* SrMgZnSb2 (P3m1): r²SCAN net moment per formula unit 0.00 μB
* orthorhombic MoCoPd3P5 (Pnma, #62): r2SCAN+rVV10 magnetic moment 0.00 μB/formula unit